Simulation summary

Task: estimate the PBEsol result for LaCO (C2/m).
Answer: unit cell volume 201.5 Å³ and number of atoms in the cell 12

Q: What does PBEsol give for LaTi2Rh2 (I4/mmm)?
A: The unit cell volume (Z = 2) is 193.4 Å³ and the volume per atom is 19.34 Å³.

Task: estimate the r²SCAN result for ScHf4NbSi4 (P4/m).
Answer: unit cell volume (10 atoms) 177.1 Å³ and volume per atom 17.71 Å³

Task: estimate the MACE-MPA-0 (machine-learned potential) result for ZrSi5N8 (Pm).
Answer: unit cell volume (14 atoms) 162.6 Å³

Q: What does r²SCAN give for CaMnGe (P4/nmm)?
A: The unit cell volume (Z = 2) is 128.2 Å³ and the volume per atom is 21.36 Å³.

Task: estimate the LDA result for 2H-WTe2 (P63/mmc).
Answer: unit cell volume 145.7 Å³ and number of formula units Z 2

Task: estimate the PBEsol result for Nb2AlMo (Fm-3m).
Answer: unit cell volume 262.6 Å³, number of atoms in the cell 16 and volume per atom 16.41 Å³

Task: estimate the r²SCAN result for Sc4NiPt2Pd (R-3m).
Answer: unit cell volume (hexagonal axes) 415.5 Å³ and number of formula units Z 3

Task: estimate the BEEF-vdW result for BaY3 (P4/mmm).
Answer: unit cell volume (4 atoms) 149.2 Å³

Q: What does PBE give for PaPt3 (Pm-3m)?
A: The unit cell volume (Z = 1) is 73.44 Å³.

Task: estimate the r2SCAN+rVV10 result for Nd3AsSe2 (Immm).
Answer: unit cell volume (12 atoms) 319.3 Å³ and volume per atom 26.61 Å³

Task: estimate the PBEsol result for Pt4Pd4Zn (I4/mmm).
Answer: unit cell volume (Z = 2) 262.6 Å³

Task: estimate the r²SCAN result for PmRhIn5 (P4/mmm).
Answer: unit cell volume 163.2 Å³ and number of atoms in the cell 7

Task: estimate the PBEsol result for MnPt4CoNi3 (Imm2).
Answer: unit cell volume (18 atoms) 231.8 Å³ and volume per atom 12.88 Å³

Q: What does PBEsol give for ordered Zr0.5Ti0.5Si (Pmn2_1)?
A: The unit cell volume is 127.2 Å³ and the number of atoms in the cell is 8.

Q: What does PBE give for Ca2BiTaO6 (P4/mmm)?
A: The unit cell volume is 152.4 Å³ and the number of atoms in the cell is 10.

Task: estimate the r²SCAN result for Cs2Sc6S9 (P-31m).
Answer: unit cell volume (17 atoms) 409.0 Å³

Task: estimate the PBEsol result for BaCoGe (P4/nmm).
Answer: unit cell volume 154.9 Å³ and number of atoms in the cell 6

Q: What does PBE+U give for Pb2FeO3Cl (P2/m)?
A: The unit cell volume is 266.3 Å³, the number of atoms in the cell is 14 and the volume per atom is 19.02 Å³.

Q: What does PBEsol give for WTaNbMo3 (Cmm2)?
A: The unit cell volume is 192.6 Å³ and the number of atoms in the cell is 12.

Task: estimate the PBEsol result for Mo2HfTiO8 (Immm).
Answer: unit cell volume 271.8 Å³ and number of atoms in the cell 24

Task: estimate the r2SCAN+SOC result for Nb3InN (Cmcm).
Answer: unit cell volume (Z = 4) 320.5 Å³ and volume per atom 16.02 Å³

Task: estimate the r²SCAN result for MgRh2Ir (Imm2).
Answer: unit cell volume (Z = 2) 113.7 Å³

Task: estimate the r²SCAN result for potassium tetrachloropalladate(II) (P4/mmm).
Answer: unit cell volume (Z = 1) 204.3 Å³